First-principles data

Within WC, HfO8Ta2Ti (space group No. 10) (remark: doubtful: it includes the strain energy of another functional's geometry) is found to have a formation energy of -2.97 eV per atom. skutterudite EuOs4Sb12 was studied in revPBE, where its formation energy equals -0.12 eV per atom.